DFT results

Rb3Tm2Cu4Br13 (Pn-3) was studied in r²SCAN+rVV10, where its Rb 4p electron count per atom (filled states) equals 6.0, its centroid of the occupied Rb 4p PDOS (E_VBM = 0) equals -11.19 eV, its Tm 5d electron count per atom (filled states) equals 1.8, its Cu 3d electron count per atom (filled states) equals 9.9, its centroid of the occupied Cu 3d PDOS (E_VBM = 0) equals -0.79 eV and its Br 4p electron count per atom (filled states) equals 5.5.
Na4ZnAs2 (R-3m) was studied in GGA-PBEsol, where its elastic stiffness c13 equals 8.93 GPa, its elastic stiffness c33 equals 57.19 GPa, its elastic stiffness c44 equals 4.85 GPa, its Hill-averaged Poisson ratio equals 0.294, its longitudinal wave velocity of the polycrystalline aggregate equals 3.671 km s⁻¹ and its polycrystalline shear wave velocity equals 1.983 km s⁻¹.